## hexagonal GaLa₃ in P6₃/mmc, #194
r2SCAN results
density of states within about 0.4 eV of the Fermi level: 1.014 states/eV per atom

## orthorhombic PdCuTa₃ in Fmm2, #42
r2SCAN results
density of states within about 0.4 eV of the Fermi level: 0.655 states/eV per atom
energy of mixing from Ta3Pd2 and Ta3Cu2 in the I4/mmm structure: -26.41 meV/atom

## rhombohedral FeY₈Sb₃Te₄ in R-3m, #166
r2SCAN results
density of states within about 0.4 eV of the Fermi level: 0.525 states/eV per atom

## trigonal Re₃TiS₄Se₄ in P3m1, #156
r2SCAN results
density of states within about 0.4 eV of the Fermi level: 0.726 states/eV per atom

## TaSeS in R3m, 1 + 1 superlattice
HSE06+D3(BJ) results
density of states within about 0.4 eV of the Fermi level: 0.398 states/eV per atom

## trigonal InAuY in P31m, #157, neutral Au on the In site, 27-atom host supercell
LDA results
density of states within about 0.4 eV of the Fermi level: 0.506 states/eV per atom

## L12 Ru₃Nb, Pt incorporated on the Ru sublattice, 1/24 substitution
HSE06 results
density of states within about 0.4 eV of the Fermi level: 0.802 states/eV per atom

## MgLa2Zn4Si3 in C222
optB88-vdW results
density of states within about 0.4 eV of the Fermi level: 0.335 states/eV per atom

## tetragonal Bi₂SmO₄Cl in P4/mmm, #123, S incorporated on the Cl sublattice, 1/4 substitution
r2SCAN results
remark: doubtful: the cell isn't fully relaxed
density of states within about 0.4 eV of the Fermi level: 0.434 states/eV per atom
spin polarisation near the Fermi level: 79.69 %
net spin moment of the cell: 19 μB
largest spin moment on one atom: 4.863 μB

## tetragonal AlAg₃Au₄ in P4/mmm, #123, neutral vacant Ag site (site 1 of 2), 32-atom host supercell
MS1 results
density of states within about 0.4 eV of the Fermi level: 0.283 states/eV per atom

## YZr4O9 in P1, at 5 GPa
PBEsol results
density of states within about 0.4 eV of the Fermi level: 0.284 states/eV per atom

## MoP2 in Cmc21
OFR2 results
density of states within about 0.4 eV of the Fermi level: 0.184 states/eV per atom

## FeCo9Pd2 in P3m1, on the lattice of FeCo9Ni2
PBEsol results
density of states within about 0.4 eV of the Fermi level: 1.031 states/eV per atom
spin polarisation near the Fermi level: -27.89 %
shear modulus (Hill average): 128.5 GPa
Young's modulus (Hill average): 340.1 GPa
elastic constant C11: 539.3 GPa
elastic constant C12: 265.0 GPa

## tetragonal Ni₉GeSb₂ in P4/mmm, #123
HSE06 results
density of states within about 0.4 eV of the Fermi level: 0.430 states/eV per atom

## hexagonal CuLaMg₂P₃ in P6₃/mmc, #194
optB86b-vdW results
density of states within about 0.4 eV of the Fermi level: 0.395 states/eV per atom

## La10Ag8LiZn in I4/mmm
r²SCAN+SOC results
density of states within about 0.4 eV of the Fermi level: 0.992 states/eV per atom

## MgHfBi in I4/mmm, Mo substituting for Hf, 1 in 10
HSE12 results
density of states within about 0.4 eV of the Fermi level: 0.316 states/eV per atom

## La7Ir2Te2 in Imm2, neutral Te-on-Ir antisite, 33-atom cell
mBEEF results
density of states within about 0.4 eV of the Fermi level: 0.998 states/eV per atom

## cubic Co₇Ti₄Si₆ in Im-3m, #229
HSE06 results
density of states within about 0.4 eV of the Fermi level: 0.622 states/eV per atom

## monoclinic Y₄SiSbTe₂ in P2/m, #10
PBEsol results
density of states within about 0.4 eV of the Fermi level: 0.289 states/eV per atom

## monoclinic Ti₄Cd₂SiC in P2/m, #10, (1,1) superlattice
LDA results
density of states within about 0.4 eV of the Fermi level: 0.668 states/eV per atom

## Ba2MgAg3Zn4 in P-4m2, neutral Ag interstitial, 30-atom cell
optB88-vdW results
density of states within about 0.4 eV of the Fermi level: 0.543 states/eV per atom

## Ti2TaMoSi4 in Pmm2, neutral Mo-on-Ti antisite (next to 4 Mo, 6 Si and 2 Ti), 32-atom cell
PBEsol results
density of states within about 0.4 eV of the Fermi level: 0.540 states/eV per atom

## tetragonal Ir₂BaBP in I4mm, #107, neutral B on the P site, 25-atom host supercell
HSE12 results
density of states within about 0.4 eV of the Fermi level: 0.156 states/eV per atom

## orthorhombic Au₃Y in Pmmn, #59, Zn incorporated on the Au sublattice (site 1 of 2), 1/24 substitution
HSE06 results
density of states within about 0.4 eV of the Fermi level: 0.305 states/eV per atom

## rhombohedral Al₄Pt₃Rh in R3, #146, neutral Rh on the Pt site, 32-atom host supercell
r2SCAN results
density of states within about 0.4 eV of the Fermi level: 0.416 states/eV per atom

## monoclinic InAg₆Ni₃Sb in Cm, #8, +1% axial strain along [010] at fixed cross-section
r2SCAN results
density of states within about 0.4 eV of the Fermi level: 0.498 states/eV per atom

## orthorhombic NiCuO₂ in Pmmm, #47, +0.5% [010] uniaxial strain
HISS results
density of states within about 0.4 eV of the Fermi level: 0.207 states/eV per atom

## rhombohedral AlZn₃Y₄ in R-3m, #166
r2SCAN results
density of states within about 0.4 eV of the Fermi level: 0.689 states/eV per atom

## monoclinic PbSn₂Ba₆Ge₃ in C2, #5
r2SCAN results
density of states within about 0.4 eV of the Fermi level: 0.397 states/eV per atom
highest zone-centre vibration of the computed cell: 159.2 cm⁻¹
energy of mixing from Ba2SnGe and Ba2PbGe in the Amm2 structure: -0.018 meV/atom

## monoclinic Al₆GaP₃As₄ in C2/m, #12, Zn incorporated on the Al sublattice (next to 5 As and 1 P), 1/18 substitution
r2SCAN results
density of states within about 0.4 eV of the Fermi level: 0.347 states/eV per atom

## Ag2ZnGeSe3Te in Amm2
LDA results
density of states within about 0.4 eV of the Fermi level: 0.281 states/eV per atom